Task: estimate the r2SCAN meta-GGA result for SrCaSiS4 (Ama2, #40).
Answer: silicon 3p occupation number per atom 2.2, sulfur 3p occupation number per atom 5.0 and band center ε_3p − E_VBM of occupied S states -1.66 eV

Task: estimate the r2SCAN meta-GGA result for Sr3Cu6P5 (Pmmn, #59).
Answer: Drude plasma frequency 3.16 eV, rms electron group velocity at EF 4.45 ×10⁵ m/s, λ × ρ0 23.9 ×10⁻¹⁶ Ω m², minimum plasma frequency 1.62 eV, maximum plasma frequency 3.92 eV and resistivity–mean free path product along the best axis 14.8 ×10⁻¹⁶ Ω m²

Task: estimate the r2SCAN+U result for KCr3(SO4)2(OH)6 (R-3m, #166).
Answer: root-mean-square displacement of K along one axis at 298 K 0.117 Å, root-mean-square displacement of Cr along one axis at 298 K 0.070 Å, root-mean-square displacement of H along one axis at 298 K 0.153 Å, root-mean-square displacement of S along one axis at 298 K 0.074 Å and root-mean-square displacement of O along one axis at 298 K 0.095 Å

Q: What does r2SCAN+rVV10 give for the (101) K5In(CN2)3 surface (P1, #1)?
A: The surface energy per unit area is 0.32 J/m².

Task: estimate the HSE06 hybrid DFT result for MgSc2O4 (Fd-3m, #227).
Answer: κph(300 K) along a from HSE06 Boltzmann transport calculations 23.16 W/(m K), κph,b (300 K, HSE06 BTE) 23.16 W/(m K), BTE-predicted c-direction phonon thermal conductivity κph at 300 K in HSE06 23.16 W/(m K), phonon mean free path at which the normalized cumulative κL reaches 0.5 (BTE with HSE06, T = 300 K) 111.1 nm, directionally averaged lattice thermal conductivity κL of the isotopically pure crystal at 300 K from the HSE06 phonon BTE 23.33 W/(m K) and four-phonon scattering fraction for heat-carrying phonons at 300 K (BTE, HSE06) 3.3 %

Task: estimate the r2SCAN meta-GGA result for PtZnBi (F-43m, #216).
Answer: modulus of elasticity in shear 22.9 GPa, modulus of elasticity in tension 64.2 GPa, Poisson's ratio (μ) 0.40, density 12.1 g cm⁻³, B 105 GPa and universal anisotropy factor AU 0.00

Task: estimate the SevenNet-0 (machine-learned potential) result for FePtCoNi5 (P4/mmm, #123).
Answer: Voigt–Reuss–Hill shear modulus 51.10 GPa, VRH-averaged elastic modulus E 141.9 GPa, elastic stiffness c11 255.1 GPa, elastic stiffness c12 197.8 GPa, elastic stiffness c13 197.3 GPa and elastic stiffness c33 227.8 GPa

Task: estimate the r2SCAN meta-GGA result for Pt2Zn4AlSi (P-6m2, #187).
Answer: E_form -0.49 eV per atom

Task: estimate the DFT (PBEsol) result for ZrGeO4 (I41/a) (-0.75% biaxial strain in the (001) plane).
Answer: wavenumber of the lowest-lying optical phonon at the Brillouin zone centre (negative if imaginary) 158.7 1/cm

Q: What does r2SCAN with HSE06's shift give for non-crystalline SnO2–Ga2O3 (83 mol% SnO2, 17 mol% Ga2O3) (remark: a learned potential made the glass)?
A: The refractive index at 633 nm is 2.031.

Q: What does rSCAN give for Ba2MgF6 (I4/mmm, #139) (remark: doubtful: it includes the strain energy of another functional's geometry)?
A: The E_form is -4.11 eV per atom.

Q: What does HSE06 hybrid DFT give for a random solid solution of AgGaxAl1−xO2 (x = 0.233) (R-3m, #166)?
A: The calculated Eg^SOC is 2.63 eV, the lowest direct bandgap Eg^dir at the computed k-points is 4.17 eV and the calculated bowing constant of the band gap is -0.09 eV.

Task: estimate the r2SCAN meta-GGA result for non-crystalline Ge18As40Se42 (at.%) (remark: a learned potential made the glass).
Answer: ε(0) 11.696

Q: What does r2SCAN meta-GGA give for CaRhIrGa2 (P4/nmm, #129)?
A: The elastic constant C11 is 166 GPa, the elastic constant C12 is 87.6 GPa, the elastic constant C13 is 114 GPa, the elastic constant C33 is 170 GPa, the elastic constant C44 is 30.2 GPa and the elastic constant C66 is 38.0 GPa.

Task: estimate the r2SCAN meta-GGA result for BaIn6 (P4/nbm, #125).
Answer: bulk resistivity times mean free path along the axis where the product is largest 58.0 ×10⁻¹⁶ Ω m²

Task: estimate the r2SCAN+rVV10 result for Tl2S3 (Cc, #9).
Answer: density 6.50 g cm⁻³, ΔE vs. competing phases 8 meV per atom and crystal binding energy relative to isolated atoms 3.05 eV per atom